Sr3O2(SO4) (Cmc21); DFT-r2SCAN; avg. Bader vol. (Sr): 19.2 Å3; avg. Bader vol. (S): 3.7 Å3; avg. Bader vol. (O): 18.1 Å3
SrSnOSe (Pnma); r²SCAN+rVV10; avg. Bader vol. (Sr): 18.7 Å3; avg. Bader vol. (Sn): 26.1 Å3; avg. Bader vol. (O): 15.9 Å3; avg. Bader vol. (Se): 35.2 Å3
La7PCl12 (R-3); r²SCAN+rVV10; avg. Bader vol. (La): 23.3 Å3; avg. Bader vol. (P): 29.9 Å3; avg. Bader vol. (Cl): 34.7 Å3
La2Ni3PtGe4 (No. 115); DFT-r2SCAN; avg. Bader vol. (La): 20.4 Å3; avg. Bader vol. (Ni): 14.5 Å3; avg. Bader vol. (Pt): 22.1 Å3; avg. Bader vol. (Ge): 17.4 Å3
La2CuZn2 (No. 12); DFT-r2SCAN; avg. Bader vol. (La): 25.7 Å3; avg. Bader vol. (Cu): 19.5 Å3; avg. Bader vol. (Zn): 22.5 Å3
PdPtSb (No. 129); DFT-r2SCAN; avg. Bader vol. (Pd): 18.1 Å3; avg. Bader vol. (Pt): 17.7 Å3; avg. Bader vol. (Sb): 18.8 Å3
SrRh2SiAs (No. 107); DFT-r2SCAN; avg. Bader vol. (Sr): 17.4 Å3; avg. Bader vol. (Rh): 19.4 Å3; avg. Bader vol. (Si): 15.2 Å3; avg. Bader vol. (As): 21.1 Å3
Y2Zn3 (Fdd2); DFT-r2SCAN; avg. Bader vol. (Y): 17.8 Å3; avg. Bader vol. (Zn): 23.3 Å3
Rh4Ir4Pt (No. 139); DFT-r2SCAN; avg. Bader vol. (Rh): 13.2 Å3; avg. Bader vol. (Ir): 14.8 Å3; avg. Bader vol. (Pt): 14.9 Å3
BaMnPF (P4/nmm); DFT-r2SCAN; avg. Bader vol. (Ba): 24.7 Å3; avg. Bader vol. (Mn): 13.5 Å3; avg. Bader vol. (P): 29.7 Å3; avg. Bader vol. (F): 14.8 Å3
Yb2RhIrO6 (No. 12); DFT-r2SCAN; avg. Bader vol. (Yb): 11.6 Å3; avg. Bader vol. (Rh): 11.8 Å3; avg. Bader vol. (Ir): 12.7 Å3; avg. Bader vol. (O): 10.5 Å3
Sr2PtCuP2 (No. 187); DFT-r2SCAN; avg. Bader vol. (Sr): 18.3 Å3; avg. Bader vol. (Pt): 25.5 Å3; avg. Bader vol. (Cu): 17.4 Å3; avg. Bader vol. (P): 24.5 Å3
Sr2NpTe4 (No. 55); r²SCAN+rVV10; avg. Bader vol. (Sr): 21.0 Å3; avg. Bader vol. (Np): 22.7 Å3; avg. Bader vol. (Te): 48.0 Å3
Ba2SrCaCu (No. 123); DFT-r2SCAN; avg. Bader vol. (Ba): 42.2 Å3; avg. Bader vol. (Sr): 68.3 Å3; avg. Bader vol. (Ca): 39.5 Å3; avg. Bader vol. (Cu): 49.6 Å3
Tm2Al3Si2 (No. 12); DFT-r2SCAN; avg. Bader vol. (Tm): 15.7 Å3; avg. Bader vol. (Al): 15.7 Å3; avg. Bader vol. (Si): 24.9 Å3
Hf5Fe4In (No. 123); DFT-r2SCAN; avg. Bader vol. (Hf): 14.9 Å3; avg. Bader vol. (Fe): 17.4 Å3; avg. Bader vol. (In): 24.5 Å3
Lu2O2Se (No. 194); DFT-r2SCAN; avg. Bader vol. (Lu): 12.6 Å3; avg. Bader vol. (O): 13.8 Å3; avg. Bader vol. (Se): 28.3 Å3
Mg14ZnCrO16 (No. 47); r²SCAN+U; avg. Bader vol. (Mg): 4.5 Å3; avg. Bader vol. (Zn): 8.3 Å3; avg. Bader vol. (Cr): 9.2 Å3; avg. Bader vol. (O): 13.8 Å3
Mo2AlSi3 (No. 99); DFT-r2SCAN; avg. Bader vol. (Mo): 16.7 Å3; avg. Bader vol. (Al): 6.6 Å3; avg. Bader vol. (Si): 14.2 Å3
SrRuP (P4/nmm); r²SCAN+rVV10; avg. Bader vol. (Sr): 30.9 Å3; avg. Bader vol. (Ru): 16.7 Å3; avg. Bader vol. (P): 24.1 Å3
Co2ZnGe (No. 225); DFT-r2SCAN; avg. Bader vol. (Co): 11.3 Å3; avg. Bader vol. (Zn): 10.2 Å3; avg. Bader vol. (Ge): 13.2 Å3
Hf7SiO16 (No. 2); DFT-r2SCAN; avg. Bader vol. (Hf): 9.9 Å3; avg. Bader vol. (Si): 2.9 Å3; avg. Bader vol. (O): 12.3 Å3
LaPd3Al2 (No. 191); DFT-r2SCAN; avg. Bader vol. (La): 22.1 Å3; avg. Bader vol. (Pd): 23.6 Å3; avg. Bader vol. (Al): 8.4 Å3
As2S5 (No. 15); r²SCAN+rVV10; avg. Bader vol. (As): 19.2 Å3; avg. Bader vol. (S): 27.0 Å3
BaPdIn2Sn (No. 107); DFT-r2SCAN; avg. Bader vol. (Ba): 27.8 Å3; avg. Bader vol. (Pd): 25.4 Å3; avg. Bader vol. (In): 25.2 Å3; avg. Bader vol. (Sn): 32.1 Å3
Sc9InAl2 (P4/mmm); DFT-r2SCAN; avg. Bader vol. (Sc): 16.2 Å3; avg. Bader vol. (In): 39.7 Å3; avg. Bader vol. (Al): 37.1 Å3
AcSnH (Cmcm); DFT-r2SCAN; avg. Bader vol. (Ac): 26.4 Å3; avg. Bader vol. (Sn): 34.3 Å3; avg. Bader vol. (H): 9.8 Å3
RaAs3 (No. 12); r²SCAN+rVV10; avg. Bader vol. (Ra): 31.2 Å3; avg. Bader vol. (As): 28.3 Å3
Gd3(BO3)S3 (P-1); DFT-r2SCAN; avg. Bader vol. (Gd): 15.6 Å3; avg. Bader vol. (B): 1.5 Å3; avg. Bader vol. (O): 13.8 Å3; avg. Bader vol. (S): 26.6 Å3
BaLaPd2In4 (No. 38); DFT-r2SCAN; avg. Bader vol. (Ba): 26.2 Å3; avg. Bader vol. (La): 24.9 Å3; avg. Bader vol. (Pd): 23.8 Å3; avg. Bader vol. (In): 25.9 Å3
HfCuAl5 (No. 123); DFT-r2SCAN; avg. Bader vol. (Hf): 16.9 Å3; avg. Bader vol. (Cu): 24.9 Å3; avg. Bader vol. (Al): 14.6 Å3
Y2IrPtC (P4/mmm); DFT-r2SCAN; avg. Bader vol. (Y): 14.4 Å3; avg. Bader vol. (Ir): 23.1 Å3; avg. Bader vol. (Pt): 30.5 Å3; avg. Bader vol. (C): 11.5 Å3